Calculated properties

Fe (Fm-3m) by PBEsol (remark: doubtful) → unit cell volume 39.39 Å³, number of atoms in the cell 4, volume per atom 9.847 Å³